DFT results

Task: estimate the r2SCAN+rVV10 result for Tl4Ce3InS8 [R-3m].
Answer: energy above the hull (EAH) 37 meV per atom, cohesive energy E_c 4.51 eV/atom, density of states at the Fermi energy 0.32 per eV per atom, γ_band 12.2 mJ/(mol K²), ρ_calc 6.17 g/cm³ and E_form (SOC) -1.359 eV/atom

Task: estimate the r2SCAN result for ordered Sn0.125Ge0.875 [P-43m].
Answer: constant-volume heat capacity at 50 K 7.0 J/(mol K), constant-volume heat capacity at 100 K 14.8 J/(mol K), constant-volume heat capacity at 200 K 21.4 J/(mol K), constant-volume heat capacity at 298 K 23.2 J/(mol K), constant-volume heat capacity at 600 K 24.5 J/(mol K) and constant-volume heat capacity at 1000 K 24.8 J/(mol K)

Q: What does PBEsol+DMFT give for Ru2O3 [Cmcm]?
A: The coefficient of the T-linear term in the electronic heat capacity is 10.735 mJ/(mol K²).

Q: What does r2SCAN+rVV10 give for CmBr2Cl6 [P-1]?
A: The energy above the hull (EAH) is 148 meV per atom, the cohesive energy E_c is 2.77 eV/atom, the density of states at the Fermi energy is 0.53 per eV per atom, the γ_band is 1.50 ×10⁻⁴ k_B/K per atom, the ρ_calc is 3.80 g/cm³ and the total magnetization is 6.04 μB per formula unit.

Task: estimate the PBEsol+DMFT result for CoBiSe [Pmn21] (on the lattice of CoBiTe).
Answer: coefficient of the T-linear term in the electronic heat capacity 5.193 mJ/(mol K²)

Task: estimate the r2SCAN result for Ti5Ru4Rh [P4/mmm].
Answer: energy above the hull (EAH) 3 meV per atom, cohesive energy E_c 6.24 eV/atom, density of states at the Fermi energy 0.39 per eV per atom, γ_band 9.1 mJ/(mol K²) and ρ_calc 8.57 g/cm³

Task: estimate the r2SCAN result for Dy2CuB8O16 [P21/c].
Answer: constant-volume heat capacity at 50 K 49 J/(mol K), constant-volume heat capacity at 100 K 143 J/(mol K), constant-volume heat capacity at 200 K 281 J/(mol K), constant-volume heat capacity at 298 K 381 J/(mol K), constant-volume heat capacity at 600 K 545 J/(mol K) and constant-volume heat capacity at 1000 K 618 J/(mol K)

Task: estimate the r2SCAN result for EuZnGeS4 [Fddd].
Answer: energy above the hull (EAH) 46 meV per atom, cohesive energy E_c 3.89 eV/atom, density of states at the Fermi energy 0.43 per eV per atom, γ_band 7.14 mJ/(mol K²) and ρ_calc 4.35 g/cm³
When EuZnGeS4 (orthorhombic) is measured, the density is 4.305 g/cm³ (single crystal, from X-ray cell).

Task: estimate the r2SCAN result for Mg6NiIn3 [Pnnm].
Answer: energy above the hull (EAH) 95 meV per atom, cohesive energy E_c 2.27 eV/atom, density of states at the Fermi energy 0.36 per eV per atom, γ_band 8.5 mJ/(mol K²) and ρ_calc 4.23 g/cm³

Q: What does PBEsol+DMFT give for ZrTiSe3Te [P3m1]?
A: The coefficient of the T-linear term in the electronic heat capacity is 3.102 mJ/(mol K²).

Task: estimate the r2SCAN result for YScPt2Ga4 [Amm2].
Answer: energy above the hull (EAH) 7 meV per atom, cohesive energy E_c 4.84 eV/atom, density of states at the Fermi energy 0.35 per eV per atom, γ_band 6.64 mJ/(mol K²), ρ_calc 9.47 g/cm³ and E_form (SOC) -0.971 eV/atom

Q: What does r2SCAN, harmonic give for Na2Cd2OTe2 [I4/mmm]?
A: The upper-to-lower edge frequency ratio of the lowest phonon band gap (r2SCAN, 1 if no gap) is 1.12, the vibrational zero-point energy at the r²SCAN level is 24.6 meV per atom and the r2SCAN phonon entropy S_ph(298 K) is 290.5 J/(mol K).